First-principles data

Formula  Symmetry  Case  Method  Formation energy [eV/atom]
Cu2HgGeTeSe3  Cm  -  r2SCAN+rVV10  -0.2
(CrxFe1−x)2B (x = 0.75)  I4/mcm  randomly substituted solid solution  r2SCAN  -0.2